Calculated properties

Compound, Space group, Case, Theory, Remark, Result, lab value
VRhSn, "F4̄3m, No. 216", -, r2SCAN, -, energy above hull 69 meV/atom; cohesive energy 4.80 eV/atom; density 8.32 g/cm³; formation energy with spin-orbit coupling -0.339 eV/atom, -
lead polonide, "F4̄3m, No. 216", -, PBEsol, doubtful: the gap is so narrow that the bands may be inverted, mean electron effective mass 0.51 electron masses, -
Cu₄Au₅Al, "P4/mmm, No. 123", -, r2SCAN, -, states at Fermi level with spin-orbit coupling 0.28 per eV per atom, -
Y2RhPd, P4/mmm, -, r2SCAN, -, resistivity times mean free path along worst axis 14.6 ×10⁻¹⁶ Ω m², -
TiPtCu2, I4/mmm, -, r2SCAN, -, density 11.41 g/cm³; mean distance to the nearest neighbour 2.644 Å; lattice constant a 3.740 Å; lattice constant c 7.701 Å; mean distance from the Pt site to its 12 nearest neighbours 2.671 Å, -
B-tantalum pentoxide, -, -0.5% biaxial strain in the (001) plane, r2SCAN, -, "energy relative to the unstrained cell 0.552 meV/atom; mean in-plane stress, positive in tension -1.489 GPa", -
ordered W₀.₅Mo₀.₅S₁.₅Se₀.₅, "P1̄, No. 2", "Sb_Mo center, 1 in 4", HSE06+D3(BJ), doubtful: the cell isn't fully relaxed, computed gap between filled and empty levels 0.000 eV; net spin moment of the cell 1 μB; largest spin moment on one atom 0.175 μB, -
ordered Cs₁.₅Rb₀.₅RhO₃, "C2/m, No. 12", -, r²SCAN+rVV10, -, largest spin moment within a sphere 0.42 μB, -
BeS, P63mc, -, r2SCAN, -, bulk modulus 97 GPa, BeS (F-43m): bulk modulus 105 GPa
boron nitride, "P6₃/mmc, No. 194", "C_N center, in the growth that favours it most", r²SCAN+rVV10 with HSE06 band edges, "further charges may be stable; The perfect crystal gains by a distortion that a defect or a carrier set off in another calculation, so it is probably unstable at 0 K, and these numbers are for the undistorted form", formation energy with Fermi level at valence band top (charge 0) 1.51 eV; formation energy with Fermi level at valence band top (charge -1) 3.93 eV, -
Sr₃Pt₇Zn₂, "R3̄m, No. 166", -, r2SCAN, -, nearest neighbours (Pt–Zn) 2.58 Å; nearest neighbours (Pt–Pt) 2.77 Å; nearest neighbours (Sr–Pt) 3.20 Å; nearest neighbours (Sr–Zn) 3.21 Å, -
C₁₅H₁₂Cl₂N₂O₂, "P1̄, No. 2", -, r²SCAN+rVV10, -, mean Bader charge (C) 0.22 e; mean Bader charge (H) 0.11 e; mean Bader charge (O) -1.20 e; mean Bader charge (N) -0.81 e; mean Bader charge (Cl) -0.25 e, -
C11H12ClN3O, P-1, -, r²SCAN+rVV10, -, bulk over shear modulus 2.39; longitudinal sound speed 3.95 km/s; transverse sound speed 2.05 km/s; mean sound speed 2.29 km/s; Debye temperature 325 K; minimum lattice thermal conductivity 1.0 W/(m K), -
Hf₅ZrIn₆, "Cmmm, No. 65", -, r2SCAN, -, absorption of a small sphere in water (400 to 700 nm) 14 μm²/μm³; absorption of a small sphere in water (700 to 1350 nm) 6.9 μm²/μm³, -
ZrMo₃S₈, "Imm2, No. 44", "+2% biaxial strain in the (010) plane, other dimensions held", GFN1-xTB (tight binding), doubtful: it relaxed to a cell whose proportions differ from the given one's by over 8%, "energy relative to the unstrained cell 8.182 meV/atom; mean in-plane stress, positive in tension 3.362 GPa", -
RbNdO₂, "R3̄m, No. 166", -, r2SCAN, 4f levels left out, gap slope with pressure 3.4 meV/GPa; computed gap slope with log volume -0.26 eV; computed least direct gap slope with log volume 0.66 eV; hydrostatic bulk modulus 75.8 GPa, -